Q: What does r2SCAN and r2SCAN+rVV10 give for CsTbCdTe3 (space group Cmcm, No. 63)?
A: The ε_∞ is 6.11, the ε_ion is 5.73, the refractive index is 2.47, the optical birefringence is 0.413, the below-bandgap Fresnel reflectance is 0.180 and the optical polarizability is 33.4 Å³ per formula unit.

Task: estimate the HSE06, as a correction to r2SCAN+rVV10 result for the (110) surface of NaFePO4 (space group Pnma).
Answer: surface ionization energy I from DFT-HSE06 6.17 eV and surface HSE06 electron affinity 2.09 eV

Q: What does r²SCAN give for ScAg2Zn9 (space group R-3m, No. 166)?
A: The stiffness coefficient c11 is 170 GPa, the stiffness coefficient c12 is 66.2 GPa, the stiffness coefficient c13 is 54.7 GPa, the stiffness coefficient c33 is 176 GPa, the stiffness coefficient c44 is 38.1 GPa and the stiffness coefficient c14 is 8.0 GPa.

Task: estimate the r²SCAN result for Au2HfIn (space group P4/mmm, No. 123).
Answer: 450 nm reflectance 51 %, 550 nm reflectance 55 %, 633 nm reflectance 58 % and 650 nm reflectance 59 %

Q: What does r2SCAN+rVV10 give for Ca3Ce2ThAs6 (space group C2/m)?
A: The EFG tensor eigenvalue V_zz for Th is 8.86 ×10²¹ V/m², the η of the EFG at Th is 0.03, the modulus of the thorium nuclear quadrupole coupling e²Qq/h is 666 MHz and the highest NQR transition frequency for Th is 200 MHz.

Task: estimate the r2SCAN+rVV10 result for CmBr3·6H2O (space group P2/c, No. 13).
Answer: average Bader volume of Cm 17.3 Å³, Bader volume averaged over O sites 17.5 Å³, Bader volume averaged over H sites 2.2 Å³ and Bader volume averaged over Br sites 39.8 Å³

Q: What does r²SCAN give for HfFeSi (space group P-62m, No. 189)?
A: The highest magnetic moment on any atom is 2.08 Bohr magnetons, the net magnetization is 0.00 T, the magnitude of the spin polarization at the Fermi level is 0.00 % and the min(E_non-FM) − E_FM is -119 meV per magnetic atom.

Q: What does r²SCAN give for Mg8In2Bi (space group C2/m, No. 12)?
A: The electronic DOS at the Fermi energy is 0.42 per eV per atom.

Q: What does r2SCAN shifted to the HSE06 gap give for Cs2LiFe(CN)6 (space group Fm-3m, No. 225)?
A: The refractive index extrapolated to infinite wavelength is 1.66, the ε_∞ is 2.76, the 589 nm refractive index is 1.69, the Abbe number (ν_d) is 27, the threshold energy for direct absorption of 1 per micrometer is 3.10 eV and the calculated absorption onset relative to the band gap is 0.27 eV.

Task: estimate the HSE06 result for Tl2TaCl4F2 (space group C2/m).
Answer: calculated E_g (direct) 2.16 eV

Q: What does r2SCAN+U+rVV10 give for TlCrGeCl6 (space group P312)?
A: The minimum chromium–chlorine bond distance d_min is 2.36 Å, the minimum germanium–chlorine bond distance d_min is 2.65 Å and the minimum thallium–chlorine bond distance d_min is 3.13 Å.

Q: What does r²SCAN give for Cr2N (space group P-31m)?
A: The Cr 3d partial density of states at the Fermi level per eV per Cr atom is 0.56 and the N 2p partial density of states at the Fermi level per eV per N atom is 0.066.